Calculated properties

According to DFT-r2SCAN, Sc3Zn2Ga4 (space group C2/m) has a 3d orbital population per Sc atom (occupied states) of 2.0, an occupied Sc 3d band centre relative to EF of -1.78 eV, a 3d orbital population per Zn atom (occupied states) of 9.9, an occupied Zn 3d band centre relative to EF of -7.68 eV, a 4s orbital population per Ga atom (occupied states) of 1.2 and an occupied Ga 4s band centre relative to EF of -7.08 eV.